Simulation summary

| Formula | Space group | Method | Remark | Result |
|---|---|---|---|---|
| MnZn | Pm-3m, cubic | GGA-PBEsol | not the ground state | unit cell volume 25.43 Å³; number of atoms in the cell 2; volume per atom 12.72 Å³ |
| CaSbS3 | Pnma | r²SCAN | - | unit cell volume 439.4 Å³; number of formula units Z 4 |
| CoSi2 | C2/m | PET-OMat-S (machine-learned potential) | - | conventional cell volume 152.4 Å³; number of atoms in the cell 12 |
| Rb2NaInBr4 | P2/m, monoclinic | LDA | - | unit cell volume (Z = 1) 262.5 Å³; volume per atom 32.81 Å³ |
| Li3CuO2 | R32, rhombohedral | r²SCAN | - | conventional cell volume (hexagonal axes) 178.9 Å³; number of atoms in the cell 18 |
| Ag2ZnSiS2Se2 | Fmm2 | HSE | - | conventional cell volume 724.9 Å³; number of atoms in the cell 32; volume per atom 22.65 Å³ |
| half-Heusler HfPtGe | F-43m | GGA-PBEsol | - | unit-cell volume 228.4 Å³; number of formula units Z 4 |
| Sn4PbGeSi2 | I-4, tetragonal | r²SCAN | - | unit-cell volume 480.8 Å³; number of atoms in the cell 16; volume per atom 30.05 Å³ |
| trirutile MgBi2O6 | - | BEEF-vdW | - | unit cell volume 242.3 Å³; number of atoms in the cell 18 |
| MoCoPt2 | P4/mmm | PET-OMat-S (machine-learned potential) | - | cell volume V (4 atoms) 57.36 Å³ |
| ordered Mg0.5Zn0.5O | P4mm, tetragonal | r²SCAN | - | volume of the unit cell 114.3 Å³; number of atoms in the cell 12 |
| NbNiB | Cmcm, orthorhombic | r²SCAN | - | volume of the conventional unit cell (12 atoms) 133.1 Å³; volume per atom 11.09 Å³ |